Compound  Space group  Functional  Result  experimental value
MoSi3N4F4  No. 160  r2SCAN+rVV10  density 3.41 g/cm³; energy above competing phases 20 meV/atom; cohesive energy 5.67 eV/atom  -
Na4SiO4  P-1  DFT (r2SCAN)  density 2.69 g/cm³; cohesive energy 4.54 eV/atom  density = 2.5 g/cm³
NiMnSe2  No. 164  DFT (r2SCAN)  density 6.33 g/cm³; energy above competing phases 6 meV/atom; cohesive energy 3.87 eV/atom  -
MnAu2  No. 139  DFT (r2SCAN)  density 14.84 g/cm³; energy above competing phases -23 meV/atom; cohesive energy 3.66 eV/atom; states at Fermi level 0.32 per eV per atom  density = 15.33 g/cm³ (body-centred tetragonal, powder, Debye-Scherrer X-ray diffraction)
GeSiH2  No. 156  DFT (r2SCAN)  density 2.39 g/cm³; cohesive energy 3.24 eV/atom  -
LiMgSn  No. 216  DFT (r2SCAN)  density 3.33 g/cm³; cohesive energy 2.39 eV/atom; states at Fermi level 0.54 per eV per atom  -
GdCuSi  P63/mmc  DFT-PBE  density 7.17 g/cm³; energy above competing phases -62 meV/atom; cohesive energy 4.58 eV/atom; states at Fermi level 0.35 per eV per atom  -
LiMnN  No. 129  DFT (r2SCAN)  density 4.13 g/cm³; energy above competing phases 51 meV/atom; cohesive energy 3.74 eV/atom  -